DFT results

formula & symmetry & case & theory & remark & specific surface energy [J m⁻²] \\
\hline
Y2NiGaSn5 & #38 & (111) facet, NSP calculation & PBEsol & - & 0.97 \\
Zn23N16 & #1 & (001) facet & r2SCAN & - & 1.05 \\
LaRh2ZnSi & P4/nmm & (101) surface, ending in half a plane of La over RhZn & r2SCAN & - & 1.50 \\
Rb2InAlF6 & Fm-3m & (100) surface & r2SCAN & perhaps lowered by a distortion & 0.20 \\